Within DFT-PBEsol, Ti2N2O [No. 139] is found to have a lowest optical phonon at the zone centre (negative if imaginary) of 200.1 cm⁻¹, a mean Grüneisen parameter at 300 K of 0.375, a heat capacity at constant pressure at 300 K of 88.80 J/(mol K) and an entropy at 298.15 K of 80.50 J/(mol K).
Within DFT-r2SCAN, NbV5Mo6 [No. 71] is found to have an energy above hull of 19 meV/atom, a cohesive energy of 5.41 eV/atom, a states at Fermi level of 0.62 per eV per atom, an unenhanced Sommerfeld coefficient of 17.6 mJ/(mol K²) and a density of 8.70 g/cm³.